[PET-OMAD-S (machine-learned potential)] A15 Mo3Ir: lowest ω_opt(Γ) (< 0 if imaginary) = 89.46 cm⁻¹, orientation-averaged linear thermal expansion coefficient αL(300 K) = 7.212 ×10⁻⁶ K⁻¹, Grüneisen parameter at 300 K = 2.326, Cp at 300 K = 96.24 J/(mol K), entropy at 298.15 K = 139.44 J/(mol K)
[PBEsol with the coupling to phonons] TiN (titanium(III) nitride): Sommerfeld constant γ = 3.14 mJ/(mol K²) [measured: Sommerfeld coefficient 2.5 mJ/(mol K²) (low-temperature specific heat)]
[r2SCAN] Ta5Nb2Pt [C2/m]: energy above hull (E_hull) = 68 meV per atom, cohesive energy of the solid = 7.48 eV atom⁻¹, N(EF) = 0.77 per eV per atom, band value of the electronic specific heat coefficient = 14.48 mJ/(mol K²), calculated density = 15.23 g cm⁻³, heat of formation with spin-orbit effects included = -0.192 eV atom⁻¹
[r2SCAN] SrMg2P2 [P-3m1]: entropy at 298.15 K = 133.75 J/(mol K)
[r2SCAN] ScPt2 [I41/amd]: energy above hull (E_hull) = 0.0 meV per atom, cohesive energy of the solid = 6.35 eV atom⁻¹, N(EF) = 0.35 per eV per atom, band value of the electronic specific heat coefficient = 2.52 mJ/(mol K²), calculated density = 14.77 g cm⁻³, heat of formation with spin-orbit effects included = -1.186 eV atom⁻¹
[r2SCAN] Sc4P3S [Cmmm]: energy above hull (E_hull) = 2 meV per atom, cohesive energy of the solid = 5.51 eV atom⁻¹, N(EF) = 0.22 per eV per atom, band value of the electronic specific heat coefficient = 4.16 mJ/(mol K²), calculated density = 3.42 g cm⁻³
[PBEsol+DMFT] Sr2AuNi2 [Immm]: Sommerfeld coefficient γ = 8.060 mJ/(mol K²)
[r2SCAN+rVV10] MnNbTe4 [P2/m]: energy above hull (E_hull) = 65 meV per atom, cohesive energy of the solid = 3.80 eV atom⁻¹, N(EF) = 0.37 per eV per atom, band value of the electronic specific heat coefficient = 5.22 mJ/(mol K²), calculated density = 6.58 g cm⁻³, heat of formation with spin-orbit effects included = -0.420 eV atom⁻¹
[r2SCAN] Sr5Al9 [R-3m]: heat capacity Cv at 50 K = 94 J/(mol K), heat capacity Cv at 100 K = 218 J/(mol K), heat capacity Cv at 200 K = 305 J/(mol K), heat capacity Cv at 298 K = 328 J/(mol K), heat capacity Cv at 600 K = 343 J/(mol K), heat capacity Cv at 1000 K = 347 J/(mol K)
[r2SCAN] ScPdPtZn [I-4m2]: energy above hull (E_hull) = 14 meV per atom, cohesive energy of the solid = 4.76 eV atom⁻¹, N(EF) = 0.32 per eV per atom, band value of the electronic specific heat coefficient = 3.04 mJ/(mol K²), calculated density = 10.95 g cm⁻³, heat of formation with spin-orbit effects included = -0.928 eV atom⁻¹
[PBEsol+DMFT] Cr3N2, (0001)-oriented slab, ≈7 Å thick, N → C substitution at the outermost N sites: Sommerfeld coefficient γ = 20.125 mJ/(mol K²)
[r2SCAN] BiRhTe [Pmn2_1]: energy above hull (E_hull) = 0.0 meV per atom, cohesive energy of the solid = 3.75 eV atom⁻¹, N(EF) = 0.22 per eV per atom, band value of the electronic specific heat coefficient = 1.56 mJ/(mol K²), calculated density = 9.93 g cm⁻³, heat of formation with spin-orbit effects included = -0.380 eV atom⁻¹ [measured: BiRhTe (pyrite type): density 10.61 g/cm³ (298 K, X-ray density)]
[r2SCAN] ordered MnGa0.5Al0.5 [P4/mmm]: energy above hull (E_hull) = 0.0 meV per atom, cohesive energy of the solid = 3.51 eV atom⁻¹, N(EF) = 0.33 per eV per atom, band value of the electronic specific heat coefficient = 1.58 mJ/(mol K²), calculated density = 6.14 g cm⁻³
[r2SCAN] Ba3Co4Ge4 [I-43m]: energy above hull (E_hull) = 222 meV per atom, cohesive energy of the solid = 3.90 eV atom⁻¹, N(EF) = 0.45 per eV per atom, band value of the electronic specific heat coefficient = 11.7 mJ/(mol K²), calculated density = 6.66 g cm⁻³
[r2SCAN] Ta2AlB [P63/mmc]: energy above hull (E_hull) = 90 meV per atom, cohesive energy of the solid = 6.94 eV atom⁻¹, N(EF) = 0.24 per eV per atom, band value of the electronic specific heat coefficient = 2.28 mJ/(mol K²), calculated density = 11.05 g cm⁻³, heat of formation with spin-orbit effects included = -0.523 eV atom⁻¹
[r2SCAN] YV2Co2 [I4/mmm]: energy above hull (E_hull) = 95 meV per atom, cohesive energy of the solid = 4.63 eV atom⁻¹, N(EF) = 0.73 per eV per atom, band value of the electronic specific heat coefficient = 8.60 mJ/(mol K²), calculated density = 6.65 g cm⁻³
[r2SCAN] Yb2Au3In5 [Cmc2_1]: energy above hull (E_hull) = 0.0 meV per atom, cohesive energy of the solid = 3.22 eV atom⁻¹, N(EF) = 0.62 per eV per atom, band value of the electronic specific heat coefficient = 14.5 mJ/(mol K²), calculated density = 10.97 g cm⁻³, heat of formation with spin-orbit effects included = -0.609 eV atom⁻¹
[PBEsol+DMFT] FeHfSb2 [P-3m1]: Sommerfeld coefficient γ = 8.484 mJ/(mol K²)
[r2SCAN] Ti2MoSi6 [C222]: energy above hull (E_hull) = 12 meV per atom, cohesive energy of the solid = 5.29 eV atom⁻¹, N(EF) = 0.26 per eV per atom, band value of the electronic specific heat coefficient = 5.58 mJ/(mol K²), calculated density = 4.85 g cm⁻³
[r2SCAN] Hf5Sn3Ge [P6_3/mcm]: energy above hull (E_hull) = 0.0 meV per atom, cohesive energy of the solid = 5.63 eV atom⁻¹, N(EF) = 0.41 per eV per atom, band value of the electronic specific heat coefficient = 8.64 mJ/(mol K²), calculated density = 11.78 g cm⁻³, heat of formation with spin-orbit effects included = -0.583 eV atom⁻¹
[r2SCAN] AlB2-type yttrium diboride (YB2): heat capacity Cv at 50 K = 4.5 J/(mol K), heat capacity Cv at 100 K = 17.1 J/(mol K), heat capacity Cv at 200 K = 39.9 J/(mol K), heat capacity Cv at 298 K = 53.7 J/(mol K), heat capacity Cv at 600 K = 68.4 J/(mol K), heat capacity Cv at 1000 K = 72.3 J/(mol K)
[r2SCAN+U] VB2O4 [C2/c]: vibrational entropy at 50 K = 0.7 J/(mol K), vibrational entropy at 100 K = 7.7 J/(mol K), vibrational entropy at 200 K = 33.6 J/(mol K), vibrational entropy at 298 K = 64.4 J/(mol K), vibrational entropy at 600 K = 147.7 J/(mol K), vibrational entropy at 1000 K = 226.1 J/(mol K)
[r2SCAN+rVV10] amorphous As32Se31S19Ge18 (remark: a learned potential made the glass): vibrational entropy at 300 K = 4.46 k_B per atom, energy of zero-point motion = 31.8 meV per atom
[PET-OMAD-S (machine-learned potential)] ordered YP0.25Sb0.75 [Cmmm]: lowest ω_opt(Γ) (< 0 if imaginary) = 64.78 cm⁻¹, orientation-averaged linear thermal expansion coefficient αL(300 K) = 12.95 ×10⁻⁶ K⁻¹, Grüneisen parameter at 300 K = 1.797, Cp at 300 K = 48.82 J/(mol K), entropy at 298.15 K = 74.00 J/(mol K)